Computed values

## half-Heusler ScPdSb
r2SCAN results
static relative permittivity: 19.4

## In2TeO6 (space group P321), Te vacancy, site 1a at 0 0 0, in the growth that favours it most
r2SCAN with HSE06 band edges results
formation energy (charge +1, Fermi level at VBM): 7.86 eV
formation energy (charge 0, Fermi level at VBM): 10.11 eV
formation energy (charge -1, Fermi level at VBM): 12.81 eV
formation energy (charge -2, Fermi level at VBM): 15.35 eV
formation energy (charge -3, Fermi level at VBM): 18.38 eV
formation energy (charge -4, Fermi level at VBM): 21.77 eV

## PtAu2Zn7 (space group #156)
r2SCAN results
unscreened Drude ħω_p: 7.23 eV
smallest principal Drude plasma energy ħω_p: 6.46 eV
lowest plasmon energy: 11.35 eV
Q_LSP (−ε′/ε″) at 633 nm: 2.7
αs (opaque sample): 18 %
T_vis of a 10 nm film: 37 %

## CaGe (space group #63), (001) surface plane, top layer a half-occupied layer of CaGe, then CaGe
r2SCAN results
γ_surf: 0.83 J m-2

## Ti4Cr (space group #87), biaxial ε∥ = +1.5%, (001) plane
CHGNet 0.3.0 (machine-learned potential) results
wavenumber of the lowest-lying optical phonon at the Brillouin zone centre (negative if imaginary): 98.13 cm^-1

## Fe2CoAs2P4 (space group #61)
r2SCAN results
ΔEf: -0.35 eV per atom

## Mn3Au11 (space group #12)
r2SCAN results
Mn 3d partial density of states at the Fermi level per eV per Mn atom: 0.27
Au 5d partial density of states at the Fermi level per eV per Au atom: 0.065

## TaTi2Se4Te2 (space group #156)
rev-vdW-DF2 results
remark: doubtful: the average over energy may be far from the value at the Fermi level itself, and can even change the other way
electronic density of states near the Fermi level (within about 0.2 eV): 0.833 states/eV per atom